Simulation summary

r²SCAN predicts that BaGdO2 [#166] has a net spin moment of 0.00 μB/atom.
GGA-PBEsol predicts that NbCu7 [#225] (remark: doubtful) has a net spin moment of 0.20 μB/atom.
r²SCAN gives Zr3Ni2Si3 [#189] a net spin moment of 0.00 μB/atom.
r²SCAN predicts that MnNi3Zn4 [#71] has a net spin moment of 0.57 μB/atom.
r²SCAN gives Fr2TlPdF6 [#225] a net spin moment of 0.00 μB/atom.
r2SCAN+U gives Cr2P5O16 [#13] a net spin moment of 0.22 μB/atom.
r2SCAN+U gives CaNiO3 [#182] a net spin moment of 0.00 μB/atom.
r2SCAN+D3(BJ) predicts that RuCuF6 [#163] (with the lattice vectors of RuAgF6) has a net spin moment of 0.38 μB/atom.
r²SCAN predicts that TiAu3Zn [#12] has a net spin moment of 0.26 μB/atom.
r²SCAN predicts that Ba6Mg23In [#225] has a net spin moment of 0.05 μB/atom.
mBEEF predicts that L10 IrMn (+3.6% shear, axes [110] and [001]) has a net spin moment of 0.00 μB/atom.
r²SCAN gives Ca4ZnAl [#123] a net spin moment of 0.07 μB/atom.
r²SCAN predicts that La2Pt [#123] (remark: the magnetic order is undecided) has a net spin moment of 0.06 μB/atom.
r2SCAN+U gives Sr2LaFe2O7 [#139] a net spin moment of 0.75 μB/atom.
r2SCANh gives CePt2 [Fd-3m] (remark: in its own antiferromagnetic order) a net spin moment of 0.00 μB/atom.
PBE+D3 gives γ-TiAl [#123] a net spin moment of 0.00 μB/atom.
SCAN predicts that LiCrGe2O6 [#14] has a net spin moment of 0.30 μB/atom.
GGA-PBEsol predicts that EuIr2Sb2 [I4/mmm] (on the lattice of EuNi2Sb2) has a net spin moment of 1.43 μB/atom.
r²SCAN gives PtO(OH)2 [P212121] (remark: the magnetic order is undecided) a net spin moment of 0.07 μB/atom.
r²SCAN predicts that MnPd5 [P-62m] has a net spin moment of 0.93 μB/atom.
r2SCAN+rVV10 gives CsGdZnTe2Se [Cmcm] a net spin moment of 0.00 μB/atom.
r2SCAN+U+rVV10 predicts that Cs2WI2Cl4 [#139] has a net spin moment of 0.00 μB/atom.
r2SCAN+U predicts that Cs2CoU3O12 [R-3m] has a net spin moment of 0.00 μB/atom.
r²SCAN gives orthorhombic SmCrO3 (remark: 4f moments left out) a net spin moment of 0.00 μB/atom.